Simulation summary

Task: estimate the r2SCAN with spin–orbit coupling result for Lu<sub>2</sub>MgGe<sub>2</sub> (lutetium magnesium germanide) in P4/mbm (remark: The undoped crystal's own electrons and holes change the coefficient by 10 μV/K or more up to 10²¹ per cm³ at 300 K, up to 10²¹ at 600 K and up to 10²¹ at 900 K, and the second set's often at heavier doping and lower temperature too. Those values hang on the overlap, and on giving electrons and holes the same relaxation time. r2SCAN can close a real gap. HSE06 gives these bands no gap).
Answer: intrinsic thermopower at room temperature with a scattering rate proportional to the density of states 8 μV K⁻¹, intrinsic thermopower at 600 K with a scattering rate proportional to the density of states 10 μV K⁻¹ and intrinsic thermopower at 900 K with a scattering rate proportional to the density of states 10 μV K⁻¹

Q: What does r2SCAN with spin–orbit coupling give for BaCuSi<sub>2</sub>P<sub>3</sub> in P2<sub>1</sub>/m (remark: The undoped crystal's own electrons and holes change the coefficient by 10 μV/K or more up to 10¹⁸ per cm³ at 900 K, and the second set's often at heavier doping and lower temperature too. Those values hang on the gap, and on giving electrons and holes the same relaxation time. r2SCAN usually makes a gap too narrow. HSE06 gives these bands a gap of 1.13 eV)?
A: The intrinsic thermopower at 600 K with a scattering rate proportional to the density of states is -373 μV K⁻¹ and the intrinsic thermopower at 900 K with a scattering rate proportional to the density of states is -297 μV K⁻¹.